DFT results

We ran r2SCAN+U+rVV10 on Mn3In2F8 (C2/m) and found that its bulk modulus is 20 GPa.

We ran vdW-DF3-opt2 on SiGeC3 (Cm) and found that its mean electron effective mass is 0.58 m_e.

We ran r2SCAN+rVV10 and r2SCAN on AgGaSe2 (P-4m2) and found that its electron Frohlich coupling is 0.181, its electron polaron binding is 4.8 meV, its electron polaron mass is 0.073 m_e, its hole Frohlich coupling is 0.498, its hole polaron binding is 13 meV and its hole polaron mass is 0.71 m_e.

We ran r2SCAN+U on CrV3O8 (Cm) and found that its other spins edge below the valence band top is 2.40 eV and its other spins edge above the conduction band bottom is 0.86 eV.